Computed values

formula & space group & case & functional & remark & result \\
\hline
C$_{32}$H$_{20}$N$_{4}$ & P$\bar{1}$, triclinic & - & r2SCAN+rVV10 & - & mean electron effective mass 2.60 m_e \\
ScY$_{3}$O$_{6}$ & Ia$\bar{3}$, cubic & migration of the O vacancy, ion charge: -2, path: the easiest & r2SCAN on a learned potential's paths & - & migration barrier 1.02 eV \\
A15 Nb$_{3}$Te & - & - & r2SCAN & - & shear modulus 92.1 GPa; Young's modulus 235 GPa; Poisson ratio 0.28; density 9.22 g/cm³; hydrostatic bulk modulus 176 GPa; universal anisotropy index 0.09 \\
TeOF$_{2}$ & P2$_{1}$, monoclinic & mobile holes (h⁺) & r2SCAN + SOC & - & Seebeck coefficient at 900 K (doping 1e+18 per cm³) 777 μV/K; Seebeck coefficient at 900 K (doping 1e+19 per cm³) 578 μV/K; Seebeck coefficient at 900 K (doping 1e+20 per cm³) 381 μV/K; Seebeck coefficient at 900 K (doping 1e+21 per cm³) 188 μV/K \\
In$_{2}$S (diindium sulfide) & P31m, trigonal & - & r2SCAN + SOC & The undoped crystal's own electrons and holes change the coefficient by 10 μV/K or more up to 10²⁰ per cm³ at 300 K, up to 10²⁰ at 600 K and up to 10²¹ at 900 K, and the second set's often at heavier doping and lower temperature too. Those values hang on the overlap, and on giving electrons and holes the same relaxation time. r2SCAN can close a real gap. HSE06 gives these bands no gap & undoped conductivity over relaxation time (a, 300 K) 40 ×10¹⁸ per Ω m s; undoped conductivity over relaxation time (a, 600 K) 46 ×10¹⁸ per Ω m s; undoped conductivity over relaxation time (a, 900 K) 56 ×10¹⁸ per Ω m s; undoped conductivity over relaxation time (c, 300 K) 23 ×10¹⁸ per Ω m s; undoped conductivity over relaxation time (c, 600 K) 32 ×10¹⁸ per Ω m s; undoped conductivity over relaxation time (c, 900 K) 43 ×10¹⁸ per Ω m s \\
Sn$_{2}$CuLa$_{6}$ & P$\bar{6}$2m, hexagonal & - & r2SCAN & - & site moments (Sn) -0.04 μB \\
AuPd & Pmma, orthorhombic & - & r2SCAN & - & lattice constant a 4.708 Å; lattice constant b 2.845 Å; lattice constant c 4.846 Å \\
C$_{12}$H$_{26}$N$_{6}$O$_{8}$ & P$\bar{1}$, triclinic & - & r2SCAN+rVV10 & - & energy above hull 77 meV/atom; cohesive energy 4.48 eV/atom; density 1.56 g/cm³ \\